Simulation summary

## Cu3Au(111) bonded to HfO2(001) (tetragonal zirconia structure)
r²SCAN+rVV10 with HSE06 band edges results
n-type barrier height: 1.84 eV

## ScAl3N4(010) [wurtzite (11-20)] contacted by Ir(110)
r²SCAN+rVV10 with HSE06 band edges results
remark: this method failed a lab check: a barrier's change between two metals on one substrate
n-type barrier height: 2.70 eV
p-type barrier height: 2.34 eV

## BaSnF6(11-20) contacted by SrSn2As2(0001)
r²SCAN+rVV10 with HSE06 band edges results
remark: this method failed a lab check: a barrier's change between two metals on one substrate
n-type barrier height: 0.409 eV
p-type barrier height: 7.34 eV

## ML HfSe2/TaN(100) interface
r²SCAN+rVV10 with HSE06 band edges results
remark: this method failed a lab check: a barrier's change between two contacts, against spectra
n-type barrier height: 0.180 eV
p-type barrier height: 0.956 eV

## Cmcm TiSi2(021) on Fm-3m MgO(100)
r²SCAN+rVV10 with HSE06 band edges results
remark: this method failed a lab check: a barrier's change between two metals on one substrate
n-type barrier height: 3.15 eV
p-type barrier height: 3.54 eV

## Ir(001) on HfO2(100) (polar orthorhombic hafnia structure)
r²SCAN+rVV10 with HSE06 band edges results
n-type barrier height: 2.62 eV

## SrVO3/Cd2SeTe(001) interface
r²SCAN with HSE06 band edges results
remark: this method failed its lab check
n-type barrier height: -0.06 eV
p-type barrier height: 1.15 eV

## AlN(10-10) contacted by Bi(01-12)
r²SCAN+rVV10 with HSE06 band edges results
remark: this method failed a lab check: a barrier's change between two metals on one substrate
n-type barrier height: 3.10 eV
p-type barrier height: 2.55 eV

## In in place of Si at the interface of TiSi(101) on Si(001), 1.69×10¹⁴ per cm²
r2SCAN meta-GGA results
remark: an idealized interface; this method failed its lab check
electron SBH: 0.46 eV
Schottky barrier height for holes: 0.32 eV

## Zr3Au/AlAs(001) interface
r²SCAN with HSE06 band edges results
remark: this method failed its lab check
n-type barrier height: 0.60 eV
p-type barrier height: 1.40 eV

## InAs covered by Nd0.7Dy0.3O1.5
r²SCAN with hybrid band edges results
remark: a learned potential made the glass; this method failed its lab check; 4f levels left out
conduction-band edge of the insulator above that of the semiconductor: 3.007 eV
valence-band edge of the semiconductor above that of the insulator: 1.781 eV

## Ag3Sb on AlN(0001)
r²SCAN with HSE06 band edges results
remark: this method failed its lab check
n-type barrier height: 2.09 eV
p-type barrier height: 3.52 eV

## HfSe2(0001) contacted by Pt2Si3(0001)
r²SCAN+rVV10 with HSE06 band edges results
remark: this method failed a lab check: a barrier's change between two metals on one substrate
n-type barrier height: 0.14 eV
p-type barrier height: 0.86 eV

## Fd-3m LaRh2(110) on C2/m Zn2V2O7(021)
r²SCAN+rVV10 with HSE06 band edges results
remark: this method failed a lab check: a barrier's change between two metals on one substrate
n-type barrier height: 0.32 eV
p-type barrier height: 3.13 eV

## RuSi(100) contacted by Ni(100)
r²SCAN+rVV10 with HSE06 band edges results
remark: this method failed a lab check: a barrier's change between two metals on one substrate
n-type barrier height: 0.428 eV
p-type barrier height: 0.269 eV

## TiAl/AlSb(001) interface
r²SCAN with HSE06 band edges results
remark: this method failed a lab check: a barrier's change between two contacts on one III–V crystal; this method failed a lab check: a barrier's change between two nitrides or other such compounds on Si or Ge
n-type barrier height: 0.99 eV
p-type barrier height: 0.58 eV